* MnCrF4 (space group P21/c): r²SCAN+U vibrational contribution to the free energy at 50 K 46 meV/atom, vibrational contribution to the free energy at 100 K 44 meV/atom, vibrational contribution to the free energy at 200 K 31 meV/atom, vibrational contribution to the free energy at 298 K 8 meV/atom, vibrational contribution to the free energy at 600 K -101 meV/atom, vibrational contribution to the free energy at 1000 K -304 meV/atom
* Mg$_2$Ba$_2$P$_3$ (space group C2/m, no. 12): r²SCAN with spin–orbit coupling (remark: The undoped crystal's own electrons and holes change the coefficient by 10 μV/K or more up to 10¹⁸ per cm³ at 600 K and up to 10¹⁹ at 900 K, and the second set's often at heavier doping and lower temperature too. Those values, of which some even have their sign reversed, hang on the gap, and on giving electrons and holes the same relaxation time. r2SCAN usually makes a gap too narrow. HSE06 gives these bands a gap of 0.94 eV) S (undoped, highest-σ direction, 300 K) -217 μV K⁻¹, S (undoped, highest-σ direction, 600 K) -162 μV K⁻¹, S (undoped, highest-σ direction, 900 K) -135 μV K⁻¹, intrinsic thermopower along the second most conductive direction at 900 K -48 μV K⁻¹
* rock-salt magnesium selenide (space group Fm-3m, no. 225), holes: r²SCAN with spin–orbit coupling S at carrier concentration 1e+18 cm⁻³ and T = 900 K 738 μV K⁻¹, S at carrier concentration 1e+19 cm⁻³ and T = 900 K 540 μV K⁻¹, S at carrier concentration 1e+20 cm⁻³ and T = 900 K 345 μV K⁻¹, S at carrier concentration 1e+21 cm⁻³ and T = 900 K 172 μV K⁻¹
* BiSn$_2$Pd$_8$ (space group C2/m, no. 12), -0.8% uniaxial strain along [100]: DFT-r2SCAN longest Sn–neighbour distance in the first coordination sphere 2.769 Å, average strain perpendicular to the loading direction 0.303 %
* FeCaF$_4$ (space group C2/c, no. 15): r²SCAN+U calculated E$_g$ 3.20 eV
* AlIn$_2$Ca$_8$ (space group Immm, no. 71): DFT-r2SCAN magnetisation μ$_{0M}$ 0.012 T, P(E$_F$) 30 %
* TiZrTa2N4 (space group Pmm2): MACE-MPA-0 (machine-learned potential) minimum optical phonon frequency ω$_{min}$ at the Γ point (imaginary modes negative) 112.9 cm^-1
* CaRb$_2$Cl$_2$I$_2$ (space group I4/mmm, no. 139): LMBJ hole effective mass m$_h$* harmonically averaged over directions 2.101 m₀
* Pd$_3$Ba$_2$As$_5$ (space group Ibam, no. 72): DFT-r2SCAN plasma frequency 2.70 eV, r.m.s. Fermi speed 3.66 ×10⁵ m/s, ρ$_0$ × λ 27.0 ×10⁻¹⁶ Ω m², ω$_p$,min 2.02 eV, largest intraband plasma frequency 3.40 eV, ρλ along the most favorable axis 17.9 ×10⁻¹⁶ Ω m²
* NiBaC$_2$ (space group Amm2, no. 38): DFT-r2SCAN low-frequency dielectric constant 18.4
* Al$_2$NbTi$_3$ (space group P-3m1, no. 164), (11-21) facet: DFT-r2SCAN surface energy σ 2.39 J m⁻²
* amorphous La51Al29Si20 oxide: a learned potential mass density 4.751 g cm⁻³, total atom concentration 67.713 atoms/nm³, coordination number averaged over all cations 5.633
* Sc5HfP6 (space group C2/m): DFT-r2SCAN ΔH$_f$ -1.68 eV per atom
* Sr$_4$Te$_3$Se (space group P2/c, no. 13): r²SCAN+rVV10 shifted to the HSE06 gap calculated blueshift of the absorption onset from the bandgap 0.71 eV, photon energy hν at the 10 per micron onset of direct absorption 3.35 eV, α$_{direct}$ at λ = 589 nm 0.00 per μm, ideal PCE at 0.5 μm absorber thickness (direct transitions only) 2.3 %
* HfMnRuPt (space group F-43m): DFT-r2SCAN L* 75, CIELAB a* -1, CIELAB b* 2, C* 2
* C4H12Cl2FeO4 (space group P21/c): r²SCAN+rVV10 H–O nearest-neighbor distance 0.98 Å, H–C nearest-neighbor distance 1.09 Å, C–O nearest-neighbor distance 1.44 Å, Fe–O nearest-neighbor distance 2.07 Å, H–Cl nearest-neighbor distance 2.13 Å
* K2UI5 (space group Pnma): r²SCAN+U energy separation between the spin-up and spin-down valence band maxima 1.17 eV, energy separation between the spin-up and spin-down conduction band minima 0.64 eV
* NiSr$_2$BaO$_4$ (space group C2/c, no. 15), at 2.5 GPa: MACE-MPA-0+D3(BJ) (machine-learned potential) minimum optical phonon frequency ω$_{min}$ at the Γ point (imaginary modes negative) 60.11 cm^-1
* VAlZnO$_4$ (space group Imma, no. 74): DFT-HSE06 calculated direct gap E$_g$^dir 2.89 eV
* Rh8Pd (space group I4/mmm): DFT-r2SCAN magnetic moment per atom 0.00 μB/atom
* CuAgBa$_2$ (space group P4/mmm, no. 123): DFT-PBEsol ΔH$_f$ -0.04 eV per atom
* zinc oxide (000-1) with a purple plague overlayer: DFT-r2SCAN interfacial energy γ -1.69 J m⁻²
* CoNiCu2 (space group R3m): DFT-r2SCAN Co magnetic moment 1.98 μ_B, Ni magnetic moment 0.68 μ_B
* Zn$_3$Al (space group R-3m, no. 166), +3% biaxial strain in the (0001) plane, other dimensions held: DFT-HSE06 (remark: doubtful: it relaxed to a cell whose proportions differ from the given one's by over 8%) density of states N(E) averaged over approximately E$_F$ ± 0.2 eV 0.251 states/eV per atom, ⟨v$_F$⟩ 15.11 10⁵ m/s, strain-induced change in total energy 13.51 meV/atom, mean biaxial stress (tension positive) 4.207 GPa
* Bi$_2$SmLi$_3$ (space group P-3m1, no. 164): DFT-r2SCAN interband transition threshold 0.95 eV, α$_s$ (opaque sample) 56 %, T$_{vis}$ of a 10 nm film 32 %, width of the photon-energy range with hyperbolic dispersion 0.00 eV, average interband dielectric loss factor ε″ over the 800–2500 nm band 5.2
* Cu$_4$Sc$_3$Ge$_2$Si$_2$ (space group Immm, no. 71): DFT-r2SCAN absorptive part of the interband relative permittivity at 0.5 eV 42, absorptive part of the interband relative permittivity at 0.75 eV 21, absorptive part of the interband relative permittivity at 1 eV 19, absorptive part of the interband relative permittivity at 1.25 eV 18, absorptive part of the interband relative permittivity at 1.5 eV 22, absorptive part of the interband relative permittivity at 2 eV 22
* GaP/Al0.25Ga0.75As0.1875P0.8125 on GaP(001): HSE06 with spin–orbit coupling ΔE$_c$ (second layer relative to the first layer) -0.150 eV, ΔE$_v$ (first layer relative to the second layer) -0.017 eV, calculated band gap of the first layer 2.218 eV, calculated band gap of the second layer 2.052 eV
* Mg$_5$Te$_4$S (space group I-4m2, no. 119): r²SCAN+rVV10 low-frequency dielectric constant 7.3
* CuRhRuTa (space group F-43m, no. 216): DFT-r2SCAN Cu 3d orbital occupancy per atom 9.7, occupied Cu 3d band centre relative to E$_F$ -2.34 eV
* TiScGe (space group P-62m, no. 189): DFT-r2SCAN resistivity × MFP, worst axis 63.5 ×10⁻¹⁶ Ω m², spin polarization of the current -11 %
* BiCdSe2I (space group C2/m), electrons: HSE06 with spin–orbit coupling largest ratio of power factor to scattering time at 300 K 10 ×10¹⁰ W/(m K² s), largest ratio of power factor to scattering time at 600 K 18 ×10¹⁰ W/(m K² s), largest ratio of power factor to scattering time at 900 K 21 ×10¹⁰ W/(m K² s)
* Ni$_6$Fe (space group R-3, no. 148), (10-11) facet, 12.3 Å film: HLE17 magnetic moment per atom 0.92 μB/atom